Sr2CuAs2O8 (space group No. 12), (001) surface, O termination above O and Sr by r²SCAN → calculated surface electronic gap 1.87 eV
Zn(NO3)2·2H2O (space group No. 14), (001) surface, 2 O termination above N by r²SCAN+rVV10 → calculated surface electronic gap 3.18 eV
K3Zr(SO4)F5·H2O (space group No. 14), (021) surface, K termination above H by r²SCAN → calculated surface electronic gap 5.78 eV
Ba2MnO3 (space group C2/c), (10-1) surface, ending in BaMn over BaO2 by r²SCAN+U → calculated surface electronic gap 1.94 eV
NbY3O7 (space group No. 2), (210) surface, 2 O termination above O, O, 2 O and O by r²SCAN → calculated surface electronic gap 2.98 eV
TiS3 (space group No. 11), (10-1) surface, S termination above 2 S by r²SCAN+rVV10 → calculated surface electronic gap 0.48 eV
Sr2AgAs2O8 (space group No. 12), (010) surface, half a plane of O termination above Sr2AgAs2O4 by r²SCAN → calculated surface electronic gap 0.51 eV
B2CS (space group No. 122), (110) surface, B termination above CS by r²SCAN → calculated surface electronic gap 1.18 eV
Fe5O8 (space group No. 12), (100) surface, Fe termination above 2 O by r²SCAN → calculated surface electronic gap 0.66 eV
GaBiY2S6 (space group No. 11), (20-1) surface, S termination above Bi by r²SCAN+rVV10 → calculated surface electronic gap 1.61 eV
C14H20CuN4O12Zn (space group No. 2), (10-2) surface, half a plane of H4O2 termination above HO by r²SCAN+rVV10 → calculated surface electronic gap 1.29 eV
RuCaO4 (space group No. 60), (001) surface, O termination above O by r²SCAN → calculated surface electronic gap 0.58 eV